## triclinic C4H5F3O3 (P-1, #2), pressure: 4.5 GPa
rMS-RPBEl results
calculated lowest direct bandgap: 5.379 eV

## β-silver aluminum oxide, Al vacancy defect
r2SCAN with HSE06 band edges results
number of unpaired electrons in the 0 charge state: 3
number of unpaired electrons in the -1 charge state: 2
number of unpaired electrons in the -2 charge state: 1

## monoclinic Bi2Ba2O2Se3 (C2/m, #12)
r2SCAN+rVV10 results
incompressibility: 44 GPa

## IrCoNi2Si8 (R-3m), at 6 GPa
PBEsol+DMFT results
largest lasting magnetic moment of any d shell in the paramagnetic regime: 0.027 μB
maximum instantaneous local moment of a d shell: 1.264 μB
quasiparticle mass renormalization: 1.033

## tetragonal Bi2Ag2O2SeS (P4mm, #99)
r2SCAN + SOC results
remark: The undoped crystal's own electrons and holes change the coefficient by 10 μV/K or more up to 10¹⁸ per cm³ at 600 K and up to 10¹⁹ at 900 K, and the second set's often at heavier doping and lower temperature too. Those values, of which some even have their sign reversed, hang on the gap, and on giving electrons and holes the same relaxation time. r2SCAN usually makes a gap too narrow. HSE06 gives these bands a gap of 0.92 eV
undoped electrical conductivity over relaxation time along the a axis at room temperature: 5.3e-05 ×10¹⁸ per Ω m s
undoped electrical conductivity over relaxation time along the a axis at 600 K: 0.034 ×10¹⁸ per Ω m s
undoped electrical conductivity over relaxation time along the a axis at 900 K: 0.40 ×10¹⁸ per Ω m s
undoped electrical conductivity over relaxation time along the c axis at room temperature: 2.7e-05 ×10¹⁸ per Ω m s
undoped electrical conductivity over relaxation time along the c axis at 600 K: 0.014 ×10¹⁸ per Ω m s
undoped electrical conductivity over relaxation time along the c axis at 900 K: 0.13 ×10¹⁸ per Ω m s

## NbSe2Br2 (C2/m), sheet, 1 layer
rVV10 results
E_f: -0.8 eV per atom

## monoclinic NbCs2Cl2F4 (C2/m, #12)
r2SCAN+rVV10 results
E_above_hull: 35 meV/atom
E_coh per atom: 4.49 eV per atom
crystal density: 4.00 g cm⁻³

## monoclinic AlZnTi3 (C2/c, #15), Si substitutional on Al, sublattice concentration 1/6
MACE-MPA-0 (machine-learned potential) results
ΔE_sub: -0.5 eV